compound  symmetry  method  barrier to sliding [meV/Å²]  barrier to sliding, at the harder gap if there are two [meV/Å²]
rhombohedral PtSr2  No. 166  optB86b-vdW  2.88  2.88
TaS5  Cmcm  r²SCAN+rVV10  5.00  5.00
monoclinic zinc phosphorus trisulfide  No. 15  r²SCAN+rVV10  0.58  0.58